Simulation summary

Q: What does DFT-HSE06 give for Ba2Pd6SiAs in R-3m?
A: The bulk modulus K is 89 GPa.

Task: estimate the DFT-r2SCAN result for nickel sulfarsenide in P2_1/c.
Answer: V_zz(Ni) 2.05 ×10²¹ V/m², electric field gradient asymmetry η at the nickel nucleus 0.45, Ni quadrupolar coupling constant C_Q (absolute value) 8.02 MHz, highest pure quadrupole resonance frequency of nickel 4.15 MHz, V_zz(As) 19.7 ×10²¹ V/m² and electric field gradient asymmetry η at the arsenic nucleus 0.38

Task: estimate the r²SCAN with HSE06 band edges result for a Be-on-B substitution in Li4CaB10O16(OH)4 in Pnc2 (site 4c at 0.18 0.23 0.75, in the growth that favours it most).
Answer: midgap formation energy 0.40 eV

Q: What does r²SCAN+rVV10 with HSE06 band edges give for a Cd vacancy in Cd2ZnSe3 in Imm2 (in the growth that favours it most)?
A: The midgap formation energy is 1.60 eV.